According to DFT-PBEsol, PbZn3SSe3 [Pmm2] (on the lattice of PbCd3SSe3) has a lowest zone-center optical phonon frequency (negative if imaginary) of -66.37 cm-1.

According to PET-MAD-S 1.6+D3(BJ) (machine-learned potential), trigonal ZrSnSSe3 [P3m1, #156] has a lowest zone-center optical phonon frequency (negative if imaginary) of 24.37 cm-1.

At the DFT-r2SCAN level, ZrSi2C3 [Imm2] (on the lattice of TiSi2C3) shows a lowest zone-center optical phonon frequency (negative if imaginary) of 168.6 cm-1.

According to rVV10, rhombohedral Bi4Te3 [R-3m, #166] has a lowest zone-center optical phonon frequency (negative if imaginary) of 15.28 cm-1.

According to DFT-HSE06, tetragonal ordered LaAs0.5Sb0.5 [P4/mmm, #123] has a lowest zone-center optical phonon frequency (negative if imaginary) of 66.84 cm-1.

At the DFT-PBEsol level, tetragonal ScTaO4 [I41md, #109] (cell parameters taken from IrTaO4) shows a lowest zone-center optical phonon frequency (negative if imaginary) of 87.37 cm-1, an ε∞ (isotropic average) of 5.264, a long-wavelength refractive index n∞ averaged over polarisation directions of 2.294 and a Δn (ne − no) of 0.062.

At the PET-MAD-S 1.6 (machine-learned potential) level, tetragonal Mg5PdSn [P4/mmm, #123] shows a lowest zone-center optical phonon frequency (negative if imaginary) of 97.61 cm-1.

At the HSE03 level, Pd4S [P-421c] shows a lowest zone-center optical phonon frequency (negative if imaginary) of 37.92 cm-1.

At the MACE-MPA-0 (machine-learned potential) level, W2Ru3Ni [Cm] shows a lowest zone-center optical phonon frequency (negative if imaginary) of 57.96 cm-1.

At the SevenNet-l3i5 (machine-learned potential) level, rhombohedral LaNaSeTe [R-3m, #166] shows a lowest zone-center optical phonon frequency (negative if imaginary) of 42.88 cm-1.

According to MACE-MPA-0 (machine-learned potential), Mg2Ga2O5 [P63/mmc] has a lowest zone-center optical phonon frequency (negative if imaginary) of 43.43 cm-1.

According to DFT-PBEsol, monoclinic ordered Sn0.5Ge0.5S0.75Se0.25 [Cm, #8] (+2% (001) biaxial strain, out-of-plane dimension fixed) has a lowest zone-center optical phonon frequency (negative if imaginary) of 48.35 cm-1.

According to DFT-PBEsol, hexagonal KLaO2 [P63/mmc, #194] has a lowest zone-center optical phonon frequency (negative if imaginary) of 35.54 cm-1, an ε∞ (isotropic average) of 3.754, a long-wavelength refractive index n∞ averaged over polarisation directions of 1.938 and a Δn (ne − no) of -0.213.

At the DFT-PBEsol level, orthorhombic PbWO4 [Cmcm, #63] shows a lowest zone-center optical phonon frequency (negative if imaginary) of -238.2 cm-1, an ε∞ (isotropic average) of 7.901 and a long-wavelength refractive index n∞ averaged over polarisation directions of 2.811. Experiment gives PbWO4 (I41/a) an electronic permittivity of 4.3 (single crystal, in the basal plane, 293 K, infrared reflectivity oscillator fit). Experiment gives PbWO4 (raspite) a refractive index of 2.27 (single tabulated value).

At the PET-OMAD-S (machine-learned potential) level, rhombohedral Nb2Mo3 [R-3m, #166] (external pressure of 4 GPa) shows a lowest zone-center optical phonon frequency (negative if imaginary) of 193.5 cm-1.

According to DFT-PBEsol, monoclinic ordered Sc0.25Ga0.25Al0.5N [Pm, #6] has a lowest zone-center optical phonon frequency (negative if imaginary) of 159.8 cm-1, an ε∞ (isotropic average) of 5.567 and a long-wavelength refractive index n∞ averaged over polarisation directions of 2.359.

At the DFT-r2SCAN level, orthorhombic Nb11Cu [Immm, #71] shows a lowest zone-center optical phonon frequency (negative if imaginary) of 101.5 cm-1.

At the DFT-r2SCAN level, monoclinic Na2YBiTe4 [P2/m, #10] (under biaxial strain of -2% in the (100) plane) shows a lowest zone-center optical phonon frequency (negative if imaginary) of 39.64 cm-1, an ε∞ (isotropic average) of 8.796 and a long-wavelength refractive index n∞ averaged over polarisation directions of 2.966.

According to DFT-HSE06, tetragonal YAu2Ge2 [I4/mmm, #139] has a lowest zone-center optical phonon frequency (negative if imaginary) of 34.74 cm-1.

According to DFT-PBEsol, triclinic NaLa2TaS4O2 [P1, #1] has a lowest zone-center optical phonon frequency (negative if imaginary) of 63.69 cm-1, an ε∞ (isotropic average) of 6.718 and a long-wavelength refractive index n∞ averaged over polarisation directions of 2.592.

At the DFT-r2SCAN level, Rb2CsKAg4Te4 [C2/m] shows a lowest zone-center optical phonon frequency (negative if imaginary) of 32.37 cm-1.

At the DFT-PBEsol level, NiPtF6 [R-3] (+1.5% biaxial strain in the (10-10) plane, other dimensions held) shows a lowest zone-center optical phonon frequency (negative if imaginary) of 136.0 cm-1.

At the DFT-PBEsol level, tetragonal Zr2RuHg [P4/mmm, #123] shows a lowest zone-center optical phonon frequency (negative if imaginary) of 80.34 cm-1.

According to PET-MAD-S 1.6+D3(BJ) (machine-learned potential), tetragonal Mg2SiTe4 [I-42m, #121] has a lowest zone-center optical phonon frequency (negative if imaginary) of 45.24 cm-1.